DFT results

ThSiO4 (space group I41/amd) | GGA-PBE | unit cell volume (24 atoms) 329.0 Å³ | volume per atom 13.71 Å³
AlHg$_{2}$CuSe$_{4}$ (space group I$\bar{4}$2m) | r2SCANh+SOC | unit cell volume (16 atoms) 400.7 Å³ | volume per atom 25.04 Å³